* MgSn(PO4)2 [#12], evaluated at temperature T = 300 K: DFT-r2SCAN intragranular κ_lat along the a axis (grain size 100 nm) 5.0 W/m·K, b-axis lattice thermal conductivity of a single 100 nm grain 7.8 W/m·K, lattice thermal conductivity along the c axis within a single 100 nm grain 3.5 W/m·K
* Sr4GaTaO8 [Cmmm], at 300 K: DFT-r2SCAN intragranular κ_lat along the a axis (grain size 100 nm) 3.1 W/m·K, b-axis lattice thermal conductivity of a single 100 nm grain 2.3 W/m·K, lattice thermal conductivity along the c axis within a single 100 nm grain 2.9 W/m·K
* MgPtSc2O6 [#148], evaluated at temperature T = 600 K: DFT-r2SCAN intragranular κ_lat along the a axis (grain size 100 nm) 4.3 W/m·K, b-axis lattice thermal conductivity of a single 100 nm grain 4.3 W/m·K, lattice thermal conductivity along the c axis within a single 100 nm grain 5.0 W/m·K
* FeRh2Se4 [C2/m], at 300 K: DFT-r2SCAN intragranular κ_lat along the a axis (grain size 100 nm) 1.4 W/m·K, b-axis lattice thermal conductivity of a single 100 nm grain 3.3 W/m·K, lattice thermal conductivity along the c axis within a single 100 nm grain 2.7 W/m·K
* Sr2AgCuO4 [#123], evaluated at temperature T = 300 K: DFT-r2SCAN (remark: metallic, and in good metals electrons carry most of the heat; the lattice part leaves out scattering by electrons, so may be too high) intragranular κ_lat along the a axis (grain size 100 nm) 4.1 W/m·K, b-axis lattice thermal conductivity of a single 100 nm grain 4.1 W/m·K, lattice thermal conductivity along the c axis within a single 100 nm grain 3.6 W/m·K
* Gd3(BO3)2F3 [#15], evaluated at temperature T = 300 K: DFT-r2SCAN intragranular κ_lat along the a axis (grain size 100 nm) 1.6 W/m·K, b-axis lattice thermal conductivity of a single 100 nm grain 1.5 W/m·K, lattice thermal conductivity along the c axis within a single 100 nm grain 1.8 W/m·K
* Zr2FePtSb2 [#122], evaluated at temperature T = 600 K: DFT-r2SCAN intragranular κ_lat along the a axis (grain size 100 nm) 3.5 W/m·K, b-axis lattice thermal conductivity of a single 100 nm grain 3.5 W/m·K, lattice thermal conductivity along the c axis within a single 100 nm grain 3.4 W/m·K
* Ca3SF3 [#148], evaluated at temperature T = 300 K: DFT-r2SCAN intragranular κ_lat along the a axis (grain size 100 nm) 3.2 W/m·K, b-axis lattice thermal conductivity of a single 100 nm grain 3.2 W/m·K, lattice thermal conductivity along the c axis within a single 100 nm grain 3.5 W/m·K
* CdBeS2 [Pmc21], at 300 K: DFT-r2SCAN intragranular κ_lat along the a axis (grain size 100 nm) 7.7 W/m·K, b-axis lattice thermal conductivity of a single 100 nm grain 3.3 W/m·K, lattice thermal conductivity along the c axis within a single 100 nm grain 3.3 W/m·K
* Ba3MgNb2O9 [#164], evaluated at temperature T = 300 K: DFT-r2SCAN intragranular κ_lat along the a axis (grain size 100 nm) 3.8 W/m·K, b-axis lattice thermal conductivity of a single 100 nm grain 3.8 W/m·K, lattice thermal conductivity along the c axis within a single 100 nm grain 3.3 W/m·K
* Sr2CaPtO6 [#14], evaluated at temperature T = 600 K: DFT-r2SCAN intragranular κ_lat along the a axis (grain size 100 nm) 1.2 W/m·K, b-axis lattice thermal conductivity of a single 100 nm grain 1.2 W/m·K, lattice thermal conductivity along the c axis within a single 100 nm grain 1.3 W/m·K
* InAl2CrS6 [#15], evaluated at temperature T = 300 K: DFT-r2SCAN intragranular κ_lat along the a axis (grain size 100 nm) 2.0 W/m·K, b-axis lattice thermal conductivity of a single 100 nm grain 2.0 W/m·K, lattice thermal conductivity along the c axis within a single 100 nm grain 2.7 W/m·K
* Na2BSO4F3 [P-1], at 300 K: DFT-r2SCAN intragranular κ_lat along the a axis (grain size 100 nm) 0.87 W/m·K, b-axis lattice thermal conductivity of a single 100 nm grain 1.1 W/m·K, lattice thermal conductivity along the c axis within a single 100 nm grain 1.1 W/m·K
* Al2O3 [Pbca], at 600 K: DFT-r2SCAN intragranular κ_lat along the a axis (grain size 100 nm) 8.8 W/m·K, b-axis lattice thermal conductivity of a single 100 nm grain 7.7 W/m·K, lattice thermal conductivity along the c axis within a single 100 nm grain 7.0 W/m·K
* Nb4N5 [#87], evaluated at temperature T = 600 K: DFT-r2SCAN (remark: metallic, and in good metals electrons carry most of the heat; by r2SCAN, their part is 6.7 W/(m K) at 300 K; the lattice part leaves out scattering by electrons, so may be too high) intragranular κ_lat along the a axis (grain size 100 nm) 4.0 W/m·K, b-axis lattice thermal conductivity of a single 100 nm grain 4.0 W/m·K, lattice thermal conductivity along the c axis within a single 100 nm grain 6.1 W/m·K
* SrAcAl3O7 [#35], evaluated at temperature T = 600 K: DFT-r2SCAN intragranular κ_lat along the a axis (grain size 100 nm) 2.0 W/m·K, b-axis lattice thermal conductivity of a single 100 nm grain 2.2 W/m·K, lattice thermal conductivity along the c axis within a single 100 nm grain 1.4 W/m·K
* Tl2Te3O7 [P-1], at 300 K: DFT-r2SCAN intragranular κ_lat along the a axis (grain size 100 nm) 0.79 W/m·K, b-axis lattice thermal conductivity of a single 100 nm grain 0.57 W/m·K, lattice thermal conductivity along the c axis within a single 100 nm grain 0.47 W/m·K
* Na2VOF4 [#15], evaluated at temperature T = 300 K: r²SCAN+U intragranular κ_lat along the a axis (grain size 100 nm) 1.3 W/m·K, b-axis lattice thermal conductivity of a single 100 nm grain 0.93 W/m·K, lattice thermal conductivity along the c axis within a single 100 nm grain 1.3 W/m·K
* TiGeO4 [#119], evaluated at temperature T = 600 K: DFT-r2SCAN intragranular κ_lat along the a axis (grain size 100 nm) 8.1 W/m·K, b-axis lattice thermal conductivity of a single 100 nm grain 8.1 W/m·K, lattice thermal conductivity along the c axis within a single 100 nm grain 4.8 W/m·K
* ZrSnSe4 [#44], evaluated at temperature T = 600 K: r²SCAN+rVV10 intragranular κ_lat along the a axis (grain size 100 nm) 1.9 W/m·K, b-axis lattice thermal conductivity of a single 100 nm grain 1.2 W/m·K, lattice thermal conductivity along the c axis within a single 100 nm grain 0.32 W/m·K
* ErSeI [Pmmn], at 300 K: r²SCAN+rVV10 intragranular κ_lat along the a axis (grain size 100 nm) 3.0 W/m·K, b-axis lattice thermal conductivity of a single 100 nm grain 2.6 W/m·K, lattice thermal conductivity along the c axis within a single 100 nm grain 0.42 W/m·K
* MgGa2TeSe3 [#1], evaluated at temperature T = 300 K: r²SCAN+rVV10 intragranular κ_lat along the a axis (grain size 100 nm) 2.8 W/m·K, b-axis lattice thermal conductivity of a single 100 nm grain 2.9 W/m·K, lattice thermal conductivity along the c axis within a single 100 nm grain 3.9 W/m·K
* Li2CaGeO4 [#121], evaluated at temperature T = 600 K: DFT-r2SCAN intragranular κ_lat along the a axis (grain size 100 nm) 3.7 W/m·K, b-axis lattice thermal conductivity of a single 100 nm grain 3.7 W/m·K, lattice thermal conductivity along the c axis within a single 100 nm grain 2.4 W/m·K
* Na2Se2O7 [#2], evaluated at temperature T = 300 K: DFT-r2SCAN intragranular κ_lat along the a axis (grain size 100 nm) 0.76 W/m·K, lattice thermal conductivity along the c axis within a single 100 nm grain 0.91 W/m·K
* CsVI3 [#194], evaluated at temperature T = 300 K: r²SCAN+U+rVV10 intragranular κ_lat along the a axis (grain size 100 nm) 0.28 W/m·K, b-axis lattice thermal conductivity of a single 100 nm grain 0.28 W/m·K, lattice thermal conductivity along the c axis within a single 100 nm grain 1.0 W/m·K
* Ca3Cr3N5 [#2], evaluated at temperature T = 600 K: DFT-r2SCAN intragranular κ_lat along the a axis (grain size 100 nm) 1.7 W/m·K, b-axis lattice thermal conductivity of a single 100 nm grain 1.6 W/m·K, lattice thermal conductivity along the c axis within a single 100 nm grain 1.7 W/m·K
* CuCoO3 [#148], evaluated at temperature T = 300 K: r²SCAN+U intragranular κ_lat along the a axis (grain size 100 nm) 17 W/m·K, b-axis lattice thermal conductivity of a single 100 nm grain 17 W/m·K, lattice thermal conductivity along the c axis within a single 100 nm grain 18 W/m·K
* Ba4OCl6 [P63mc], at 300 K: r²SCAN+rVV10 intragranular κ_lat along the a axis (grain size 100 nm) 0.76 W/m·K, b-axis lattice thermal conductivity of a single 100 nm grain 0.76 W/m·K, lattice thermal conductivity along the c axis within a single 100 nm grain 0.73 W/m·K
* ThNCl [#129], evaluated at temperature T = 600 K: DFT-r2SCAN intragranular κ_lat along the a axis (grain size 100 nm) 4.7 W/m·K, b-axis lattice thermal conductivity of a single 100 nm grain 4.7 W/m·K, lattice thermal conductivity along the c axis within a single 100 nm grain 0.74 W/m·K
* Fe2SeS3 [#6], evaluated at temperature T = 300 K: DFT-r2SCAN intragranular κ_lat along the a axis (grain size 100 nm) 14 W/m·K, b-axis lattice thermal conductivity of a single 100 nm grain 24 W/m·K, lattice thermal conductivity along the c axis within a single 100 nm grain 14 W/m·K
* RbKCd2P2 [#164], evaluated at temperature T = 300 K: r²SCAN+rVV10 intragranular κ_lat along the a axis (grain size 100 nm) 2.1 W/m·K, b-axis lattice thermal conductivity of a single 100 nm grain 2.1 W/m·K, lattice thermal conductivity along the c axis within a single 100 nm grain 0.76 W/m·K
* Ag2SiTe3 [#36], evaluated at temperature T = 300 K: r²SCAN+rVV10 intragranular κ_lat along the a axis (grain size 100 nm) 0.38 W/m·K, b-axis lattice thermal conductivity of a single 100 nm grain 0.41 W/m·K, lattice thermal conductivity along the c axis within a single 100 nm grain 0.42 W/m·K